1. FeSiZr (P4/nmm): r2SCAN Fermi-level density of states 0.47 per eV per atom
2. Pt5Se4 (001) [P21/c] covered by Pt (110) [Fm-3m]: r²SCAN+rVV10 interfacial work of separation 2.60 J/m^2, shortest distance across the interface 2.46 Å, work function difference (Pt minus Pt5Se4) 0.23 eV
3. minyulite (KAl2(PO4)2F·4H2O): r²SCAN+rVV10 and r²SCAN 11 component of the elastic stiffness tensor in Voigt notation 111 GPa, 12 component of the elastic stiffness tensor in Voigt notation 58.0 GPa, 13 component of the elastic stiffness tensor in Voigt notation 18.7 GPa, 22 component of the elastic stiffness tensor in Voigt notation 119 GPa, 23 component of the elastic stiffness tensor in Voigt notation 36.8 GPa, 33 component of the elastic stiffness tensor in Voigt notation 103 GPa
4. IrPt (R-3m): r2SCAN Ir 5d partial density of states at the Fermi level per eV per Ir atom 1.16, Pt 5d partial density of states at the Fermi level per eV per Pt atom 1.19
5. CrO6RhSb (P42nm): r²SCAN + SOC orbital moment of Cr for c-axis magnetisation -0.034 μB, orbital moment of Rh for c-axis magnetisation 0.036 μB, local orbital moment on Cr for spin quantisation along the a axis -0.032 μB, local orbital moment on Rh for spin quantisation along the a axis 0.029 μB
6. Co6HfSc5 (Cmmm): r2SCAN Hf atomic magnetic moment μ(Hf) -0.32 μB
7. BaBi6O4(PO4)4 (P-1), (1-10) surface, ending in Bi over O, from the bulk band edges: HSE06 surface ionisation energy 7.11 eV
8. Br4InV (C2/m): r²SCAN+U+rVV10 degree of spin polarization of the current -34 %
9. GaAl3N4 (Pm), holes: HSE06 + SOC peak relaxation-time-normalized power factor at 300 K 15 ×10¹⁰ W/(m K² s), peak relaxation-time-normalized power factor at 600 K 42 ×10¹⁰ W/(m K² s), peak relaxation-time-normalized power factor at 900 K 65 ×10¹⁰ W/(m K² s)
10. Tl2PbMo2O8 (R-3m), electrons: r²SCAN + SOC thermopower S with 1e+18 carriers/cm³ at 600 K -674 μV/K, thermopower S with 1e+19 carriers/cm³ at 600 K -475 μV/K, thermopower S with 1e+20 carriers/cm³ at 600 K -277 μV/K, thermopower S with 1e+21 carriers/cm³ at 600 K -87 μV/K
11. LiNa2O3 (Cm): r2SCAN minimum optical phonon frequency ω_min at the Γ point (imaginary modes negative) 84.09 cm⁻¹, ⟨ε_∞⟩ 2.393, static refractive index n(0) averaged over directions 1.547
12. AgNiO4 (P-1): r²SCAN+U calculated band gap 0.00 eV